{"compound": "Na1 Sn1 Te3 Y1", "space_group": "Imm2, orthorhombic", "system": "temperature: 300", "method": "Boltzmann equation in PET-MAD, on a structure that the potential relaxed and DFT didn't", "mean lattice thermal conductivity at 300 K by the Boltzmann equation in a learned potential [W/(m K)]": 1.33, "lattice thermal conductivity in its best direction at 300 K by the Boltzmann equation in a learned potential [W/(m K)]": 2.29, "lattice thermal conductivity in its worst direction at 300 K by the Boltzmann equation in a learned potential [W/(m K)]": 0.68, "ratio of the best direction's lattice thermal conductivity to the worst's at 300 K by the Boltzmann equation in a learned potential": 3.38, "mean lattice thermal conductivity with one isotope of each element at 300 K by the Boltzmann equation in a learned potential [W/(m K)]": 1.34, "mean width of the phonons, as a share of their frequency, at 300 K by the Boltzmann equation in a learned potential [%]": 4.32}